First-principles data

r2SCAN+rVV10 with HSE06 band edges gives the hexagonal BaAgSb (10-10)/monoclinic La2SiO5 (010) heterojunction a valence band lineup (BaAgSb measured from La2SiO5) of 3.82 eV and a conduction band lineup (BaAgSb measured from La2SiO5) of -2.07 eV.

r2SCAN+rVV10 with HSE06 band edges gives the cubic CsH (111)/orthorhombic InSbS3 (001) heterojunction a valence band lineup (CsH measured from InSbS3) of 2.11 eV and a conduction band lineup (CsH measured from InSbS3) of 3.18 eV.

HSE06 predicts that F-43m GaSb(110) on P-4m2 CdZnTe2(100) [zincblende (110)], fit 3 (remark: this method missed its lab check) has a valence band lineup (GaSb measured from CdZnTe2) of 0.74 eV and a conduction band lineup (GaSb measured from CdZnTe2) of -0.14 eV.

r2SCAN+rVV10 with HSE06 band edges gives F-43m ZnS(110) on R-3c LaAlO3(11-20), fit 2 a valence band lineup (ZnS measured from LaAlO3) of 1.94 eV and a conduction band lineup (ZnS measured from LaAlO3) of 0.100 eV.

r2SCAN+rVV10 with HSE06 band edges predicts that the cubic GeTe (110)/orthorhombic Ca2SnO4 (010) heterojunction has a valence band lineup (GeTe measured from Ca2SnO4) of 4.50 eV and a conduction band lineup (GeTe measured from Ca2SnO4) of 0.309 eV.

r2SCAN+rVV10 with HSE06 band edges gives the cubic CaS (100)/tetragonal CuInSe2 (110) heterojunction a valence band lineup (CaS measured from CuInSe2) of -1.32 eV and a conduction band lineup (CaS measured from CuInSe2) of 1.33 eV.

r2SCAN+rVV10 with HSE06 band edges gives the matlockite-type NdOCl (001)/anosovite-type Ta3N5 (001) heterojunction (remark: 4f levels left out) a valence band lineup (NdOCl measured from Ta3N5) of -3.22 eV and a conduction band lineup (NdOCl measured from Ta3N5) of 0.480 eV.

r2SCAN+rVV10 with HSE06 band edges gives the cubic Na2S (111)/hexagonal BaAgP (0001) heterojunction a valence band lineup (Na2S measured from BaAgP) of -2.99 eV and a conduction band lineup (Na2S measured from BaAgP) of -0.14 eV.